Simulation summary

## Ni4Ag3In3 (P-3m1), lead replacing indium (PbIn) (11-fold site), 1 in 9
DFT (LDA) results
remark: doubtful: it includes the strain energy of another functional's geometry
substitution energy: 0.43 eV

## Mg6ZrS8 (I4/mmm), phosphorus replacing sulfur (PS) (6-fold site), 1 in 16
DFT-PBEsol results
substitution energy: 3.14 eV

## LaCoIn5 (P4/mmm), strontium replacing lanthanum (SrLa), 1 in 4
DFT-r2SCAN results
remark: doubtful
substitution energy: 0.87 eV

## UOs2Si2 (Fmmm), bismuth replacing silicon (BiSi), 1 in 16
DFT-r2SCAN results
substitution energy: 3.70 eV